compound  symmetry  method  result
FrPb$_2$Cl$_5$  I4/mcm  r²SCAN+rVV10  calculated lowest direct bandgap 4.39 eV; calculated fundamental gap including spin–orbit effects 3.49 eV; calculated minimum direct band gap with spin-orbit coupling 3.68 eV
RbAgNpS3  Cmcm  r²SCAN+rVV10  calculated lowest direct bandgap 0.94 eV; calculated fundamental gap including spin–orbit effects 0.77 eV
Rb2KCrF6  Fm-3m  r²SCAN+U  calculated lowest direct bandgap 4.27 eV
Ca$_3$GeSe$_2$S$_2$  P2$_1$  r²SCAN+rVV10  calculated lowest direct bandgap 1.32 eV
Li$_5$Ga$_4$Al$_{11}$O$_{10}$N$_{10}$  Pmc2$_1$  HSE06  calculated lowest direct bandgap 5.01 eV; calculated fundamental gap including spin–orbit effects 5.01 eV; density 3.63 g/cc; E$_{hull}$ (compound itself excluded from the hull) 36 meV atom⁻¹
Ca3TiOS4  P-1  r²SCAN  calculated lowest direct bandgap 0.52 eV
Ce$_4$HfO$_{10}$  R$\bar{3}$m  HSE06  calculated lowest direct bandgap 3.21 eV; calculated fundamental gap including spin–orbit effects 3.09 eV; calculated minimum direct band gap with spin-orbit coupling 3.14 eV
BaSr$_3$Pd$_2$O$_4$F$_4$  P4mm  HSE06  calculated lowest direct bandgap 1.85 eV